Calculated properties

Formula  Symmetry  Theory  avg. m_h* [m₀]
TiPbSr2O6  #14  r²SCAN, averaged at 300 K, over all directions  3.01
GaBrCl2  Fddd  r²SCAN+rVV10, averaged at 300 K  1.49
NH4AlGeO4  #82  r²SCAN, averaged at 300 K, over all directions  3.91